First-principles data

## Co3Mn5 (Cmmm, #65)
OFR2 results
D_calc: 8.67 g/cm^3
DOS at EF: 0.51 per eV per atom

## Gd2CI (P63/mmc, #194)
r2SCAN meta-GGA results
D_calc: 7.98 g/cm^3
energy above the convex hull of competing phases: -58 meV/atom
cohesive energy of the solid: 5.13 eV per atom
DOS at EF: 0.26 per eV per atom

## Au2PdY (Pmmn, #59)
r2SCAN meta-GGA results
D_calc: 13.00 g/cm^3
energy above the convex hull of competing phases: 3 meV/atom
cohesive energy of the solid: 4.58 eV per atom
DOS at EF: 0.34 per eV per atom

## Ta2RhO6 (P42/mnm, #136)
r2SCAN meta-GGA results
D_calc: 8.78 g/cm^3
energy above the convex hull of competing phases: 110 meV/atom
cohesive energy of the solid: 6.73 eV per atom

## cesium lithium tungstate (CsLiWO4) (Cc, #9)
r2SCAN meta-GGA results
D_calc: 4.48 g/cm^3
energy above the convex hull of competing phases: -25 meV/atom
cohesive energy of the solid: 5.51 eV per atom

## chalcopyrite silver aluminium selenide
r2SCAN meta-GGA results
D_calc: 4.94 g/cm^3
energy above the convex hull of competing phases: -49 meV/atom
cohesive energy of the solid: 3.62 eV per atom
experimental value: density 5.07 g/cm³ (chalcopyrite, X-ray)

## CoMn3Ti4 (Pmmm, #47)
r2SCAN meta-GGA results
D_calc: 6.28 g/cm^3

## NiNb2O6 (P42/mnm)
HSE06 hybrid DFT results
D_calc: 5.591 g/cm^3
average nearest-neighbor distance ⟨dNN⟩: 1.978 Å
lattice parameter along the a axis: 4.726 Å
unit-cell edge length c: 9.055 Å
average Ni-site bond length (6 nearest neighbors): 2.083 Å

## a-Hf–Sr–Y–O–N (20.7 at.% Hf, 15.5 at.% Sr, 3.6 at.% Y, 56 at.% O and 4.2 at.% N)
r2SCAN+rVV10 results
remark: a learned potential made the glass
material density: 7.02 g/cm^3

## Ir2Au3PtFe2 (Pmmm, #47)
DFT (PBEsol) results
D_calc: 17.95 g/cm^3
average nearest-neighbor distance ⟨dNN⟩: 2.727 Å
lattice parameter along the a axis: 3.930 Å
lattice constant b: 3.931 Å
unit-cell edge length c: 7.676 Å
average Au-site bond length (12 nearest neighbors): 2.764 Å

## GaIrSc (Pnma, #62)
r2SCAN meta-GGA results
D_calc: 10.02 g/cm^3
energy above the convex hull of competing phases: 10 meV/atom
cohesive energy of the solid: 5.60 eV per atom
DOS at EF: 0.50 per eV per atom

## WMgSr2N4 (Pmmn, #59)
r2SCAN meta-GGA results
remark: elastically unstable
D_calc: 5.61 g/cm^3

## IrN3F3 (P212121, #19)
r2SCAN+rVV10 results
D_calc: 4.83 g/cm^3
energy above the convex hull of competing phases: -17 meV/atom
cohesive energy of the solid: 4.44 eV per atom

## Al2ZnGeSe6 (P1, #1)
r2SCAN+rVV10 results
D_calc: 4.49 g/cm^3
energy above the convex hull of competing phases: 10 meV/atom
cohesive energy of the solid: 3.71 eV per atom

## TaAlGe (Fdd2)
r2SCAN meta-GGA results
D_calc: 9.68 g/cm^3
energy above the convex hull of competing phases: 17 meV/atom
cohesive energy of the solid: 5.44 eV per atom
DOS at EF: 0.28 per eV per atom

## TiZrCu metallic glass (atomic ratio Ti:Zr:Cu = 70:22:8)
r2SCAN meta-GGA results
remark: a learned potential made the glass
material density: 5.349 g/cm^3
mean coordination number ⟨r⟩: 12.077
mean bond length ⟨d⟩: 2.937 Å
ΔEf: 0.107 eV per atom

## NpOI (P4/nmm, #129)
r2SCAN+rVV10 results
D_calc: 8.50 g/cm^3

## La5Pt2O12 (C2/m)
r2SCAN+rVV10 results
D_calc: 7.29 g/cm^3
energy above the convex hull of competing phases: 0 meV/atom
cohesive energy of the solid: 6.32 eV per atom

## ZrRaO3 (Pm-3m, #221)
r2SCAN meta-GGA results
D_calc: 7.93 g/cm^3
energy above the convex hull of competing phases: -53 meV/atom
cohesive energy of the solid: 6.65 eV per atom

## NH4CdBr3 (Pnma, #62)
r2SCAN+rVV10 results
D_calc: 4.05 g/cm^3

## ScNi3F15 (P63, #173)
r2SCAN meta-GGA results
D_calc: 3.40 g/cm^3
energy above the convex hull of competing phases: 49 meV/atom
cohesive energy of the solid: 3.70 eV per atom

## ordered Ga0.5Al0.5As (P3m1, #156)
r2SCAN meta-GGA results
D_calc: 4.485 g/cm^3
average nearest-neighbor distance ⟨dNN⟩: 2.454 Å
lattice parameter along the a axis: 4.000 Å
unit-cell edge length c: 6.588 Å
average Ga-site bond length (4 nearest neighbors): 2.459 Å

## LuMn6Ge6 (P6/mmm)
r2SCAN meta-GGA results
D_calc: 8.37 g/cm^3
energy above the convex hull of competing phases: 3 meV/atom
cohesive energy of the solid: 3.90 eV per atom
DOS at EF: 0.24 per eV per atom

## NiCoFe2 (P4/mmm, #123)
r2SCAN meta-GGA results
D_calc: 8.33 g/cm^3
energy above the convex hull of competing phases: 75 meV/atom
cohesive energy of the solid: 4.76 eV per atom
DOS at EF: 1.07 per eV per atom